{"compound": "K₄Ga₄Ge₁₂Si₇", "space_group": "P4̄3n, #218", "method": "r2SCAN meta-GGA", "net spin moment [μB per atom]": 0.0}
{"compound": "SbB2O4F", "space_group": "P32", "method": "r2SCAN meta-GGA", "formation enthalpy [eV/atom]": -2.3}
{"compound": "ScIr₇", "space_group": "Fm3̄m, #225", "method": "r2SCAN meta-GGA", "shear modulus μ [GPa]": 201, "Young modulus [GPa]": 499}
{"compound": "RbMnBr₂Cl", "space_group": "R3̄m, #166", "method": "r2SCAN+U+rVV10", "DOS effective mass md* of the conduction band [m0]": 3.2, "electron effective density of states (Nc) at room temperature [per cm³]": 1.4e+20, "gap to the next-higher conduction band in the same spin channel [eV]": 0.00, "effective mass (holes) [m0]": 3.2, "density of states effective mass of holes [m0]": 7.4, "effective DOS Nv (T = 300 K) [per cm³]": 5.1e+20}
{"compound": "Li₃Nb₂VO₆", "space_group": "Cmcm, #63", "method": "r2SCAN meta-GGA", "density [g cm⁻³]": 5.40, "decomposition energy (negative if stable) [meV/atom]": 12, "E_coh [eV/atom]": 5.86}
{"compound": "La3Ag3Al8", "space_group": "Immm", "method": "r2SCAN meta-GGA", "imaginary part of the interband dielectric function at 3 eV": 14, "imaginary part of the interband dielectric function at 5 eV": 6.7}
{"compound": "KCuScS₃", "space_group": "P2₁/m, #11", "method": "r2SCAN meta-GGA", "R at λ = 450 nm [%]": 20, "R at λ = 550 nm [%]": 14, "R at λ = 633 nm [%]": 16, "R at λ = 650 nm [%]": 15}
{"compound": "LaTaRu2", "space_group": "P4/mmm", "method": "r2SCAN meta-GGA", "electric field gradient Vzz at La [×10²¹ V/m²]": -22.8, "EFG asymmetry parameter η at the La site": 0.00, "abs(CQ) for La [MHz]": 113, "highest ν_NQR(La) [MHz]": 24.3, "electric field gradient Vzz at Ta [×10²¹ V/m²]": 3.02, "EFG asymmetry parameter η at the Ta site": 0.00}
{"compound": "Y₄AuAsSe₂", "space_group": "P2/m, #10", "system": "ε_[010] = +1.6%, uniaxial", "method": "r2SCAN meta-GGA", "a [Å]": 7.100, "lattice parameter b [Å]": 4.121, "lattice constant c [Å]": 7.200, "density [g cm⁻³]": 6.552, "nearest-neighbor distance averaged over all atoms [Å]": 2.899, "minimum first-shell distance around Au [Å]": 2.897}
{"compound": "CaFe4O6", "space_group": "Cmcm", "system": "(001) surface, ending in O over Fe, from the bulk band edges", "method": "HSE06 hybrid DFT", "surface electron affinity χ [eV]": 4.0}
{"compound": "non-crystalline Al-Hf-Ti-O (cation ratio Al:Hf:Ti = 56:39:5)", "method": "r2SCAN+rVV10", "remark": "a learned potential made the glass", "isochoric specific heat capacity from harmonic phonons at 500 K [kJ/(kg K)]": 0.509, "isochoric specific heat capacity from harmonic phonons at 600 K [kJ/(kg K)]": 0.532}
{"compound": "K₂HgSnI₆", "space_group": "R3, #146", "method": "r2SCAN+rVV10", "3p orbital population per K atom (occupied states)": 6.0, "centre of gravity of the occupied K 3p states with respect to the top of the valence band [eV]": -13.36, "5d orbital population per Hg atom (occupied states)": 10, "centre of gravity of the occupied Hg 5d states with respect to the top of the valence band [eV]": -6.81, "5s orbital population per Sn atom (occupied states)": 1.9, "centre of gravity of the occupied Sn 5s states with respect to the top of the valence band [eV]": -5.12}
{"compound": "NbCo", "space_group": "R-3m", "method": "r2SCAN meta-GGA", "net spin moment [μB per atom]": 0.1}
{"compound": "Mg₀.₁₂₅Ni₀.₈₇₅MoO₄", "space_group": "P2/c, #13", "system": "random alloy", "method": "r2SCAN+U", "mixing energy per atom (ΔE_mix) [meV/atom]": 0.4, "enthalpic interaction parameter [eV per shared site]": 0.020, "net spin moment ms [μB per atom]": 0.00, "density [g cm⁻³]": 5.57, "departure of the cell volume from Vegard's law (positive if larger) [%]": -0.1}
{"compound": "NaLa2GaS5", "space_group": "Cmc21", "method": "r2SCAN shifted to the HSE06 gap", "computed excess of the optical onset over the energy gap [eV]": 0.39, "photon energy hν at the 10 per micron onset of direct absorption [eV]": 3.70, "direct contribution to the absorption coefficient at 589 nm [per μm]": 0.00, "maximum theoretical PV efficiency for a 0.5-micrometer-thick absorber (direct absorption only) [%]": 11.0}
{"compound": "I41/amd YSi2(001) on Fd-3m Ge(100)", "method": "r2SCAN+rVV10", "d_min (film–substrate) [Å]": 2.45, "interface dipole (ID) [eV]": 0.15}
{"compound": "AgHf₄N₃", "space_group": "R3̄m, #166", "method": "r2SCAN meta-GGA", "K0 [GPa]": 198}
{"compound": "amorphous HfSiO4", "system": "Re on Hf's site, mean over sites", "method": "HSE06 hybrid DFT", "remark": "this method failed its lab check; a learned potential made the glass", "U_eff = E(q+1) + E(q−1) − 2E(q) at q = +2 [eV]": 1.05, "U_eff = E(q+1) + E(q−1) − 2E(q) at q = +1 [eV]": 0.61, "U_eff = E(q+1) + E(q−1) − 2E(q) at q = 0 [eV]": 1.26}
{"compound": "Hf₄SnC₂S", "space_group": "P6̄m2, #187", "method": "r2SCAN meta-GGA", "N(EF) with SOC [per eV per atom]": 0.33}
{"compound": "La2Ni8As", "space_group": "Amm2", "method": "r2SCAN meta-GGA", "worst-axis ρ0λ [×10⁻¹⁶ Ω m²]": 61.1}
{"compound": "SrCa5S6", "space_group": "C2/m", "method": "r2SCAN+D3(BJ)-ATM", "formation enthalpy [eV/atom]": -2.6}
{"compound": "Sc₄Pd₂CuAl", "space_group": "R3̄m, #166", "method": "r2SCAN meta-GGA", "electric field gradient Vzz at Pd [×10²¹ V/m²]": -0.02, "electric field gradient Vzz at Cu [×10²¹ V/m²]": 0.66, "EFG asymmetry parameter η at the Cu site": 0.00, "abs(CQ) for Cu [MHz]": 3.53, "highest ν_NQR(Cu) [MHz]": 1.77, "electric field gradient Vzz at Al [×10²¹ V/m²]": -0.54}
{"compound": "Hg0.4375Zn0.5625Se/CdS0.9375Te0.0625 on InP(001)", "method": "HSE06+SOC", "Ec(second layer) - Ec(first layer) [eV]": 0.315, "Ev(first layer) - Ev(second layer) [eV]": 0.488, "computed energy gap of the first layer [eV]": 0.986, "computed energy gap of the second layer [eV]": 1.790}
{"compound": "interface of Ga₀.₅Al₀.₅N with Al₀.₉₃₇₅In₀.₀₆₂₅N grown on AlN(101̄0)", "method": "HSE06+SOC", "Ec(second layer) - Ec(first layer) [eV]": 0.285, "computed energy gap of the first layer [eV]": 4.470, "computed energy gap of the second layer [eV]": 5.039}
{"compound": "Ti₂SnO₆", "space_group": "C2/m, #12", "method": "r2SCAN meta-GGA", "net spin moment [μB per atom]": 0.0}
{"compound": "RbKLiI₃", "space_group": "C2/m, #12", "method": "r2SCAN+rVV10", "V/N [A^3/atom]": 41}
{"compound": "CaMg3Al2", "space_group": "C2/m", "method": "r2SCAN meta-GGA", "avg. Bader charge (Ca) [e]": 1.31, "avg. Bader charge (Mg) [e]": 1.16, "avg. Bader charge (Al) [e]": -2.40}
{"compound": "Rh₂GaB₂", "space_group": "I4/mmm, #139", "method": "HSE06 hybrid DFT", "computed energy gap [eV]": 0.0}
{"compound": "C₁₇H₁₅BrO", "space_group": "C2, #5", "method": "r2SCAN+rVV10", "K0 [GPa]": 12}
{"compound": "YVO₃", "space_group": "C2/c, #15", "method": "r2SCAN+U", "remark": "without LO-TO splitting", "maximum zone-center phonon frequency (no LO-TO splitting) [1/cm]": 705}
{"compound": "Cu₃Sn(001) [Pmmn] covered by Na(110) [Im3̄m], coincidence cell 3", "method": "r2SCAN+rVV10", "interfacial work of separation [J/m2]": 1.20, "d_min (film–substrate) [Å]": 2.70, "work function difference (film minus the substrate) [eV]": -1.73}
{"compound": "ReSi₂O₃(PO₄)₃", "space_group": "P1̄, #2", "method": "r2SCAN meta-GGA", "electric field gradient Vzz at Re [×10²¹ V/m²]": -13.9, "EFG asymmetry parameter η at the Re site": 0.85, "abs(CQ) for Re [MHz]": 652, "highest ν_NQR(Re) [MHz]": 177}